Simulation summary

Task: estimate the DFT-PBEsol result for Hg1 Mg2 S1 Se2 (No. 156).
Answer: volume of the unit cell (6 atoms) 154.8 Å³

Task: estimate the DFT-PBEsol result for Ag1 Na1 O6 Ta2 (No. 146).
Answer: cell volume V (hexagonal axes, 30 atoms) 358.0 Å³ and volume per atom 11.93 Å³

Task: estimate the SevenNet-0 (machine-learned potential) result for Ag1 Al3 Ga4 (No. 12) (remark: doubtful: it relaxed to a cell whose proportions differ from the given one's by over 8%).
Answer: unit cell volume (Z = 2) 292.5 Å³ and volume per atom 18.28 Å³

Task: estimate the PET-MAD-S 1.6+D3(BJ) (machine-learned potential) result for Bi1 Br1 Se1 (No. 11).
Answer: conventional cell volume 190.6 Å³ and number of formula units Z 2

Q: What does N12 give for Fe1 Pt2 Zn1 (No. 123)?
A: The unit cell volume is 55.09 Å³, the number of formula units Z is 1 and the volume per atom is 13.77 Å³.

Q: What does DFT-r2SCAN give for In5 Sn6 (No. 12)?
A: The unit cell volume is 613.8 Å³ and the number of atoms in the cell is 22.

Task: estimate the rigid-ion Morse (force field) result for Ge1 O8 Si3 (No. 149).
Answer: volume of the conventional unit cell (24 atoms) 422.7 Å³

Q: What does PET-OMat (a learned potential that was trained on PBE), at its own relaxed structure and not DFT's give for Th7Rh3 (P63mc)?
A: The unit cell volume (Z = 2) is 549.0 Å³.

Task: estimate the DFT-r2SCAN result for Mg6 O8 Ti1 (No. 225).
Answer: unit-cell volume (Z = 4) 598.2 Å³

Q: What does r2SCAN+U give for AlVO2(BO3) (P-1)?
A: The cell volume V is 693.6 Å³, the number of atoms in the cell is 80 and the volume per atom is 8.670 Å³.

Task: estimate the r2SCAN+rVV10 result for Co1 N1 Se1 (No. 12).
Answer: unit cell volume 235.7 Å³ and number of formula units Z 4

Q: What does DFT-HSE06 give for As1 O1 Y1 Zn1 (No. 166)?
A: The cell volume V (hexagonal axes, 24 atoms) is 419.3 Å³.

Q: What does rev-vdW-DF2 give for Cd1 Hf1 Sc1 Zn1 (No. 99)?
A: The volume of the unit cell is 77.78 Å³, the number of atoms in the cell is 4 and the volume per atom is 19.44 Å³.

Task: estimate the DFT-PBEsol result for Co1 Rh3 Sb8 (No. 1).
Answer: unit-cell volume 253.6 Å³, number of formula units Z 1 and volume per atom 21.13 Å³

Task: estimate the PET-MAD-S 1.6 (machine-learned potential) result for Ca1 Ge1 H4 (No. 187) (remark: doubtful: it relaxed to a cell whose proportions differ from the given one's by over 8%).
Answer: unit cell volume 59.70 Å³, number of formula units Z 1 and volume per atom 9.951 Å³

Task: estimate the r2SCAN+D4 result for hcp Rb.
Answer: unit cell volume (2 atoms) 188.5 Å³ and volume per atom 94.27 Å³